r2SCAN run on copper indium disulfide (space group P3m1, #156) finished: mean Bader effective charge QB of Cu = 0.53 e, mean Bader effective charge QB of In = 1.25 e, mean Bader effective charge QB of S = -0.89 e
r2SCAN run on Ca5Ag12Zn2 (space group C2/m) finished: mean Bader effective charge QB of Ca = 1.37 e, mean Bader effective charge QB of Ag = -0.60 e, mean Bader effective charge QB of Zn = 0.14 e
r2SCAN run on Ca3AgO4 (space group Cmmm) finished: mean Bader effective charge QB of Ag = 0.81 e, mean Bader effective charge QB of Ca = 1.54 e, mean Bader effective charge QB of O = -1.35 e
r2SCAN run on Sr2Ir3As4 (space group Fmmm, #69) finished: mean Bader effective charge QB of Sr = 1.46 e, mean Bader effective charge QB of Ir = -0.53 e, mean Bader effective charge QB of As = -0.33 e
r2SCAN run on Na3YSc2S6 (space group C2/m, #12) finished: mean Bader effective charge QB of Na = 0.86 e, mean Bader effective charge QB of Y = 2.02 e, mean Bader effective charge QB of Sc = 1.90 e, mean Bader effective charge QB of S = -1.40 e
r2SCAN run on Fe6GaSi (space group P4/mmm, #123) finished: mean Bader effective charge QB of Fe = 0.07 e, mean Bader effective charge QB of Ga = -0.10 e, mean Bader effective charge QB of Si = -0.35 e
r2SCAN run on GdZnSbO (space group P4/nmm, #129) finished: mean Bader effective charge QB of Gd = 2.03 e, mean Bader effective charge QB of Zn = 0.35 e, mean Bader effective charge QB of Sb = -0.99 e, mean Bader effective charge QB of O = -1.39 e
r2SCAN+rVV10 run on Y8Si3PTe4 (space group R-3m, #166) finished: mean Bader effective charge QB of Y = 1.74 e, mean Bader effective charge QB of Si = -2.12 e, mean Bader effective charge QB of P = -1.97 e, mean Bader effective charge QB of Te = -1.39 e
r2SCAN run on HfZrMnCo (space group F-43m) finished: mean Bader effective charge QB of Hf = 1.19 e, mean Bader effective charge QB of Zr = 1.27 e, mean Bader effective charge QB of Mn = -1.16 e, mean Bader effective charge QB of Co = -1.29 e
r2SCAN run on Y2Fe3Ni (space group R-3m, #166) finished: mean Bader effective charge QB of Y = 1.43 e, mean Bader effective charge QB of Fe = -0.60 e, mean Bader effective charge QB of Ni = -1.06 e
r2SCAN run on Zn15Ga (space group P-6m2, #187) finished: mean Bader effective charge QB of Zn = 0.01 e, mean Bader effective charge QB of Ga = -0.08 e
r2SCAN run on Bi24O33(AsO4)2 (space group P222) finished: mean Bader effective charge QB of Bi = 1.89 e, mean Bader effective charge QB of As = 2.75 e, mean Bader effective charge QB of O = -1.24 e
r2SCAN+U run on buetschliite-type K2Mn(SeO3)2 finished: mean Bader effective charge QB of K = 0.87 e, mean Bader effective charge QB of Mn = 1.57 e, mean Bader effective charge QB of Se = 1.97 e, mean Bader effective charge QB of O = -1.21 e
r2SCAN+U+rVV10 run on Tl2MnBr3F (space group Immm, #71) finished: mean Bader effective charge QB of Tl = 0.69 e, mean Bader effective charge QB of Mn = 1.49 e, mean Bader effective charge QB of Br = -0.68 e, mean Bader effective charge QB of F = -0.83 e
r2SCAN run on Ca3Au4Zn2In2 (space group P-3m1, #164) finished: mean Bader effective charge QB of Ca = 1.43 e, mean Bader effective charge QB of Au = -1.27 e, mean Bader effective charge QB of Zn = -0.01 e, mean Bader effective charge QB of In = 0.41 e
r2SCAN+rVV10 run on C18H10N2SSe (space group Pmn21, #31) finished: mean Bader effective charge QB of C = 0.08 e, mean Bader effective charge QB of H = 0.07 e, mean Bader effective charge QB of N = -1.28 e, mean Bader effective charge QB of Se = 0.36 e, mean Bader effective charge QB of S = 0.17 e